DFT results

SnGeSe2S2 (space group C2) by DFT (PBEsol) -> volume of the conventional unit cell 324.4 Å³, number of formula units Z 2
KSnH (space group P2_1/m) by vdW-DF-C09 -> volume of the conventional unit cell 158.3 Å³, number of atoms in the cell 6
ZrTa2Nb3 (space group P4/mmm) by DFT (r2SCAN) -> volume of the conventional unit cell 112.9 Å³, number of formula units Z 1
Y2BiSe (space group P63/mmc) by DFT (r2SCAN) -> volume of the conventional unit cell 225.9 Å³, number of atoms in the cell 8
Hf3ZrTe3S2Se3 (space group Cm) by PBE+D3(BJ) -> volume of the conventional unit cell 613.2 Å³, number of formula units Z 2, volume per atom 25.55 Å³
PdTe (space group Fm-3m) by PET-OMAD-S (machine-learned potential) -> volume of the conventional unit cell 168.0 Å³, number of atoms in the cell 8
SrLa2Bi2Mg3O12 (space group P1) by r²SCANh -> volume of the conventional unit cell (Z = 1) 258.4 Å³
RbKHgO2 (space group I4mm) by DFT (PBE) -> volume of the conventional unit cell 243.7 Å³, number of atoms in the cell 10, volume per atom 24.37 Å³
Dy15Mg2I15Cl32 (space group P1) by optB86b-vdW -> volume of the conventional unit cell (Z = 1) 2143 Å³
Zr2Si (space group P-62m) by PET-MAD-S 1.6 (machine-learned potential) -> volume of the conventional unit cell (9 atoms) 179.0 Å³
Rb2CuRhCl6 (space group C2/c) by HSEsol -> volume of the conventional unit cell 1026 Å³, number of formula units Z 4
WNi3 (space group P2_1/m) by EAM (force field) (remark: doubtful: it relaxed to a cell whose proportions differ from the given one's by over 8%) -> volume of the conventional unit cell (Z = 4) 192.3 Å³, volume per atom 12.02 Å³